Calculated properties

Compound  Symmetry  Functional  Result
AlInN₂  Pm, #6  LDA  unit cell volume 201.5 Å³; number of formula units Z 4
GeSi3O8  C2  SevenNet-0 (machine-learned potential)  conventional cell volume 368.8 Å³; number of formula units Z 2
AgBaBi  P6₃/mmc, #194  PBEsol  conventional cell volume 191.8 Å³; number of formula units Z 2
B19 AuCd  Pmma  PBEsol  unit cell volume (4 atoms) 72.76 Å³
Ti3VWC5  R3m  PBE  unit cell volume (hexagonal axes, 30 atoms) 299.5 Å³
La₄O₁₂Sc₃Y  P1̄, #2  MACE-MPA-0 (machine-learned potential)  cell volume V 280.8 Å³; number of formula units Z 1
Hf2TiS4Se2  Cm  LDA  conventional cell volume 370.5 Å³; number of formula units Z 2
Cd₅Te₆Zn  C2/m, #12  PBE  cell volume V (Z = 2) 698.9 Å³